r²SCAN gives Y3Ag3Al8 (space group No. 71) a bulk modulus of 88 GPa. r2SCAN+U gives Cu2CoO3 (space group No. 59) a bulk modulus of 114 GPa. r²SCAN predicts that ScRu4Sn3 (space group I4/mmm) has a bulk modulus of 193 GPa. r2SCAN+rVV10 predicts that Ag3CdF6 (space group No. 14) has a bulk modulus of 64 GPa. r²SCAN gives CuAl2-type dichromium boride a bulk modulus of 314 GPa. r²SCAN gives Ta2WCu (space group No. 123) a bulk modulus of 220 GPa. r²SCAN predicts that SrAg2GaSn (space group No. 44) has a bulk modulus of 58 GPa. r²SCAN predicts that Sc3TiRu4 (space group No. 123) has a bulk modulus of 168 GPa. r²SCAN predicts that ScCo6Ge4 (space group No. 187) has a bulk modulus of 156 GPa. r2SCAN+rVV10 predicts that Co2VS3 (space group No. 11) has a bulk modulus of 39 GPa. r²SCAN predicts that ordered Hf0.2Zr0.8 (space group No. 74) has a bulk modulus of 98 GPa. r²SCAN gives Cd4Al6MoO16 (space group No. 217) a bulk modulus of 93 GPa. GGA-PBEsol predicts that Mg3TaRh4 (space group No. 166) has a bulk modulus of 159 GPa. r²SCAN gives Ca6Cu16N (space group No. 229) a bulk modulus of 88 GPa. r²SCAN gives Ag2MgInF7 (space group No. 74) a bulk modulus of 74 GPa. r²SCAN predicts that Sr5MgZn2 (space group I4/mcm) has a bulk modulus of 19 GPa. r2SCAN+rVV10 gives Sr14Ge11N6 (space group Pmmn) a bulk modulus of 52 GPa. PET-MAD-S 1.6 (machine-learned potential) gives CsCdTlP2 (space group No. 12) a bulk modulus of 22 GPa. r2SCAN+rVV10 gives Sm2(CN2)3 (space group No. 12) a bulk modulus of 108 GPa. r²SCAN gives Zr6O (space group No. 162) a bulk modulus of 116 GPa. PET-OMAD-S (machine-learned potential) predicts that HfTi4VN6 (space group No. 123) has a bulk modulus of 264 GPa. r²SCAN predicts that sodium orthogermanate (Na4GeO4) (space group No. 2) has a bulk modulus of 60 GPa. r²SCAN gives ScAuSi (space group F-43m) a bulk modulus of 117 GPa. r²SCAN gives Nb3Si2 (space group No. 127) a bulk modulus of 203 GPa. r²SCAN predicts that Sr2CuN2 (space group No. 139) has a bulk modulus of 75 GPa. MACE-MPA-0 (machine-learned potential) predicts that V2MoAl (space group No. 131) has a bulk modulus of 158 GPa. rVV10 predicts that YIrH6 (space group No. 166) has a bulk modulus of 82 GPa. r²SCAN gives cubic strontium magnesium tungstate a bulk modulus of 146 GPa. r²SCAN gives BiNbO4 (space group C2/c) a bulk modulus of 111 GPa. MACE-MPA-0 (machine-learned potential) gives CaIrSn (space group No. 129) a bulk modulus of 49 GPa. PET-OMAD-S (machine-learned potential) gives CaTlInBr2Cl2 (space group No. 8) a bulk modulus of 12 GPa. r²SCAN predicts that Ba2Mg2SnSi (space group No. 99) has a bulk modulus of 34 GPa.